DFT results

Within HSE06 hybrid DFT, Au-site Mn in cubic AuCo3N (space group Pm-3m) (1 of 8 replaced) is found to have a net magnetic moment of the simulation cell (spin only) of 44.67 μB and a maximum spin magnetic moment on a single atom of 4.081 μB. A neutral K vacancy (6-fold site) in cubic CrH6K3 (space group Fm-3m) (40 atoms per supercell) was studied in r2SCAN meta-GGA, where its net magnetic moment of the simulation cell (spin only) equals 11 μB and its maximum spin magnetic moment on a single atom equals 2.206 μB. Within TASK, Cs-site K (18-fold site) in monoclinic Cs6Fe2O5 (space group Cm) (1 of 12 replaced) is found to have a net magnetic moment of the simulation cell (spin only) of 0.000 μB and a maximum spin magnetic moment on a single atom of 3.593 μB. In-site Hg in rhombohedral ordered In0.5Ga0.5P (space group R-3m) (1 of 8 replaced) was studied in B3PW91 (remark: doubtful), where its net magnetic moment of the simulation cell (spin only) equals 0.000 μB and its maximum spin magnetic moment on a single atom equals 0.000 μB. As-site Sn (site 2 of 3) in monoclinic As5In6N (space group Cm) (1 of 15 replaced) was studied in mBEEF (remark: doubtful), where its net magnetic moment of the simulation cell (spin only) equals 0.209 μB and its maximum spin magnetic moment on a single atom equals 0.042 μB. A neutral N vacancy in orthorhombic HfLaNO2 (space group I212121) (30 atoms per supercell) was studied in r2SCAN meta-GGA, where its net magnetic moment of the simulation cell (spin only) equals 1 μB and its maximum spin magnetic moment on a single atom equals 0.096 μB. Within PBEsol+U, Hf substituting for V in wolframite-type InVO4 (space group P2/c) (1 in 4) is found to have a net magnetic moment of the simulation cell (spin only) of 1 μB and a maximum spin magnetic moment on a single atom of 0.402 μB. Within r2SCAN meta-GGA, a neutral F vacancy (4-fold site) in tetragonal F3Li2Rb (space group I4/mmm) (30 atoms per supercell) is found to have a net magnetic moment of the simulation cell (spin only) of 1 μB and a maximum spin magnetic moment on a single atom of 0.015 μB. In-site Cd (4-fold site) in a sheet of zinc indium sulfide (ZnIn2S4) (1 of 8 replaced) was studied in r2SCAN meta-GGA (remark: doubtful: the moment doesn't fit the electron count, so bands are partly filled on this k-mesh), where its net magnetic moment of the simulation cell (spin only) equals 0.556 μB and its maximum spin magnetic moment on a single atom equals 0.092 μB. Within r2SCAN meta-GGA, a neutral Se vacancy (4-fold site) in tetragonal In2Se5 (space group I4/m) (28 atoms per supercell) (remark: doubtful: the moment doesn't fit the electron count, so bands are partly filled on this k-mesh) is found to have a net magnetic moment of the simulation cell (spin only) of 1.852 μB and a maximum spin magnetic moment on a single atom of 0.228 μB. A neutral Sr vacancy in LiSr4B3N6 (space group Im-3m) (28-atom cell) was studied in DFT (PBEsol) (remark: doubtful: the moment doesn't fit the electron count, so bands are partly filled on this k-mesh), where its net magnetic moment of the simulation cell (spin only) equals 1.333 μB and its maximum spin magnetic moment on a single atom equals 0.068 μB. Within HSE12s, a neutral interstitial O atom in tetragonal FePd9Sn2 (space group P4/mmm) (24 atoms per supercell) is found to have a net magnetic moment of the simulation cell (spin only) of 9.334 μB and a maximum spin magnetic moment on a single atom of 4.056 μB. Ag substituting for Hg in Mg3HgZn2Te6 (space group P3m1) (1 in 4) was studied in r2SCANh (remark: doubtful), where its net magnetic moment of the simulation cell (spin only) equals 0.000 μB and its maximum spin magnetic moment on a single atom equals 0.000 μB. B substituting for C (site 1 of 2) in RuC4O4 (space group Ibam) (1 in 16) was studied in r2SCAN+rVV10 (remark: doubtful: the moment doesn't fit the electron count, so bands are partly filled on this k-mesh), where its net magnetic moment of the simulation cell (spin only) equals 0.535 μB and its maximum spin magnetic moment on a single atom equals 0.011 μB. Within r2SCAN meta-GGA, Pt-site Ni (next to 2 Ag and 10 Pt) in hexagonal Ag3Pt13 (space group P-6m2) (1 of 26 replaced) (remark: doubtful) is found to have a net magnetic moment of the simulation cell (spin only) of 1.766 μB. Within PBEsol+SOC, Ti-site Mg in LiNbO3-type zinc metatitanate (space group R3c) (x_Mg = 25%) is found to have a net magnetic moment of the simulation cell (spin only) of 1.997 μB, a maximum spin magnetic moment on a single atom of 0.330 μB and a largest single-atom μ_orb (magnitude) of 0.009 μB. Si substituting for B (5-fold site) in CsB3H8 (space group Cmcm) (1 in 18) was studied in DFT (PBEsol), where its net magnetic moment of the simulation cell (spin only) equals 1 μB and its maximum spin magnetic moment on a single atom equals 0.061 μB. A neutral Zn vacancy (site 3 of 3) in rhombohedral InO6ScZn3 (space group R3m) (33 atoms per supercell) was studied in DFT-LDA, where its net magnetic moment of the simulation cell (spin only) equals 1.974 μB and its maximum spin magnetic moment on a single atom equals 0.183 μB. Within GAM, Sr-site K (site 2 of 2) in alpha-strontium metasilicate (1 of 6 replaced) is found to have a net magnetic moment of the simulation cell (spin only) of 0.999 μB and a maximum spin magnetic moment on a single atom of 0.100 μB. A neutral Al vacancy (next to 4 P) in orthorhombic Al2In5N2P5 (space group Imm2) (28 atoms per supercell) was studied in DFT-LDA (remark: doubtful), where its net magnetic moment of the simulation cell (spin only) equals 0.262 μB and its maximum spin magnetic moment on a single atom equals 0.073 μB. Cd-site Ga (site 1 of 5) in trigonal Cd5S5TeZn (space group P3m1) (1 of 20 replaced) was studied in r2SCAN meta-GGA (remark: doubtful: the moment doesn't fit the electron count, so bands are partly filled on this k-mesh), where its net magnetic moment of the simulation cell (spin only) equals 0.556 μB and its maximum spin magnetic moment on a single atom equals 0.071 μB. Within r2SCAN meta-GGA, Tl-site Cd in monoclinic InNa2S4Tl (space group P2/m) (1 of 4 replaced) is found to have a net magnetic moment of the simulation cell (spin only) of 1 μB and a maximum spin magnetic moment on a single atom of 0.096 μB. Nb substituting for W in K3HWOS4 (space group Pmn21) (1 in 4) was studied in DFT (PBEsol) (remark: doubtful: the smearing may have much effect on the result), where its net magnetic moment of the simulation cell (spin only) equals 0.941 μB and its maximum spin magnetic moment on a single atom equals 0.166 μB. Zr-site Cd in polar orthorhombic zirconia (x_Cd = 25%) was studied in WC, where its net magnetic moment of the simulation cell (spin only) equals 2 μB and its maximum spin magnetic moment on a single atom equals 0.328 μB.